Calculated properties

[r²SCAN+rVV10 with HSE06 band edges] Pm-3m YZn(110) on top of P-4m2 AlInAs2(100) [zincblende (110)] (remark: this method failed a lab check: a barrier's change between two metals on one substrate): electron injection barrier = 0.380 eV, hole injection barrier = 1.02 eV
[r²SCAN+rVV10 with HSE06 band edges] P4/mmm BaNb7O9(001) on top of F-43m ScPdSb(100) (remark: this method failed a lab check: a barrier's change between two metals on one substrate): electron injection barrier = 0.36 eV, hole injection barrier = 0.04 eV
[r²SCAN with HSE06 band edges] CaSi on Si(110), with segregated Y (remark: this method failed its lab check): electron injection barrier = 0.57 eV, hole injection barrier = 0.54 eV
[r²SCAN with HSE06 band edges] CuSe2/H-terminated diamond(110) stack (remark: this method failed its lab check): electron injection barrier = 4.93 eV, hole injection barrier = 0.37 eV
[r²SCAN+rVV10 with HSE06 band edges] R-3m Pt2Te3(0001) on I-42d AgInS2(101) (remark: this method failed a lab check: a barrier's change between two metals on one substrate): electron injection barrier = 0.29 eV, hole injection barrier = 1.17 eV
[r²SCAN+rVV10 with HSE06 band edges] P6_3/mmc Nb2AlC(10-10) on top of Cmc2_1 Ag2GeS3(100) (remark: this method failed a lab check: a barrier's change between two metals on one substrate): electron injection barrier = 0.47 eV, hole injection barrier = 1.15 eV
[r²SCAN with HSE06 band edges] Bi/AlSb(001) stack (remark: this method failed a lab check: a barrier's change between two contacts on one III–V crystal; this method failed a lab check: a barrier's change between two nitrides or other such compounds on Si or Ge): electron injection barrier = 0.939 eV, hole injection barrier = 0.632 eV
[r²SCAN with HSE06 band edges] Ni2Si on Ge(110): electron injection barrier = 0.55 eV, hole injection barrier = 0.10 eV
[r²SCAN with HSE06 band edges] NiAl/GaN(0001) stack (remark: this method failed its lab check): electron injection barrier = 0.85 eV, hole injection barrier = 2.30 eV
[r²SCAN+rVV10 with HSE06 band edges] Pm-3n Nb3Ge(111) on top of C2/m In2Si2O7(010) (remark: this method failed a lab check: a barrier's change between two metals on one substrate): electron injection barrier = 1.26 eV, hole injection barrier = 3.52 eV
[r²SCAN+rVV10 with HSE06 band edges] Zn(0001)/ZrSiO4(101) interface: electron injection barrier = 2.61 eV
[r²SCAN+rVV10 with HSE06 band edges] Fm-3m La(100) on top of Fm-3m LiCl(100) (remark: this method failed a lab check: a barrier's change between two metals on one substrate): electron injection barrier = 2.43 eV, hole injection barrier = 5.46 eV